scheelite-type hafnium germanate, aluminum-on-germanium substitution (AlGe) by HSE06 -> emission width at 300 K (electron capture at charge 0) 0.74 eV
Ti-Nb-Rh-Al compound Ti2NbRh2Al5 in P4/mbm, No. 127 by r²SCAN -> resistivity times mean free path along worst axis 48.1 ×10⁻¹⁶ Ω m²
GaAl4PAs4 in R3m, on the lattice of InAl4PAs4 by r²SCAN -> mean distance to the nearest neighbour 2.465 Å, mean distance from the Ga site to its 4 nearest neighbours 2.487 Å
lanthanum bismuth oxide (La3BiO2) in I4/mmm, No. 139 by r²SCAN -> reflectance (450 nm) 38 %, reflectance (550 nm) 27 %, reflectance (633 nm) 18 %, reflectance (650 nm) 17 %
Al2SiTe6 in C2/c, No. 15 by r2SCAN+rVV10 -> mean Bader charge (Al) 1.93 e, mean Bader charge (Si) 0.77 e, mean Bader charge (Te) -0.77 e
GeHgS in Pmmn, No. 59, (012) face, top layer S, then Hg by r2SCAN+rVV10 -> surface energy 0.32 J/m2
marcasite-type ruthenium diarsenide in Pnnm, No. 58, neutral arsenic vacancy (VAs), arsenic-rich environment by r²SCAN -> defect formation energy 3.46 eV
NaLiB2N2H10 in P-1, S on N's site, site 2i at 0.11 0.76 0.14, in equilibrium with the phases into which the crystal would decompose by r2SCAN with HSE06 band edges -> formation energy with Fermi level at valence band top (charge 0) 4.29 eV, formation energy with Fermi level at valence band top (charge -1) 7.43 eV
V3RuNi3Si5 in R3m by PBEsol+DMFT -> calculated band gap 0.00 eV
potassium lead iridium oxide (K3PbIrO6) in R-3c, No. 167 by r²SCAN -> elastic constant (C11) 73.2 GPa, elastic constant (C12) 28.7 GPa, elastic constant (C13) 20.5 GPa, elastic constant (C33) 211 GPa, elastic constant (C44) 21.7 GPa, elastic constant (C14) 1.4 GPa
stannous iodide in C2/m, No. 12, hole carriers by HSE06 + SOC -> highest power factor over relaxation time (with a coefficient of at least 100 microvolt per K, 300 K) 7.1 ×10¹⁰ W/(m K² s)
P6Si2Sr5 in Pbam, No. 55, absolute temperature 300 K by r2SCAN+rVV10 -> lattice thermal conductivity (a) 2.4 W/(m K), lattice thermal conductivity (b) 2.2 W/(m K), lattice thermal conductivity (c) 5.4 W/(m K)
ruthenium iridium telluride (RuIr2Te6) in C2/m, No. 12 by HSE06 -> calculated band gap 0.00 eV
lanthanum ditelluride in Immm, No. 71 by r2SCAN+rVV10 shifted to the HSE06 gap -> calculated onset above band gap 0.56 eV, onset of direct absorption at 10 per μm 1.93 eV, direct absorption at 589 nm 10 per μm, efficiency of an ideal solar cell 0.5 μm thick by direct absorption 7.9 %
GePt4Si3 in Pm, No. 6, -1% axial strain in the [001] direction by r²SCAN -> longest distance from Pt to its first shell of neighbours 3.010 Å, mean transverse strain 0.342 %
Ba2CuTeO6 in C2/m, on the r2SCAN structure by HISS -> calculated band gap 4.51 eV